First-principles data

According to r²SCAN, Na<sub>2</sub>CaP<sub>4</sub>O<sub>12</sub> (P4/nbm) has a root-mean-square displacement of Na along one axis at 0 K of 0.070 Å, a root-mean-square displacement of Ca along one axis at 0 K of 0.049 Å, a root-mean-square displacement of P along one axis at 0 K of 0.041 Å and a root-mean-square displacement of O along one axis at 0 K of 0.058 Å. At the GGA-PBEsol level, PdNiAuIn (Pmmm) ((001) in-plane biaxial strain of -3%) (remark: doubtful) shows an average electron speed at the Fermi level of 4.364 10⁵ m/s.